Calculated properties

When La3Ni2PtSn3 (P-62m) is calculated with DFT-r2SCAN, the shear modulus is 46.3 GPa, the Young's modulus is 119 GPa, the Poisson ratio is 0.28, the density is 8.78 g/cm³, the hydrostatic bulk modulus is 89.3 GPa and the universal anisotropy index is 0.20. We ran DFT-r2SCAN on F4H2Mg3O2 (Pnnm, No. 58) and found that its electron density of states mass is 0.50 m_e, its effective density of conduction states at 300 K is 8.9e+18 per cm³, its distance to the next conduction band is 2.01 eV, its hole mass is 7.2 m_e, its hole density of states mass is 11 m_e and its effective density of valence states at 300 K is 9.6e+20 per cm³.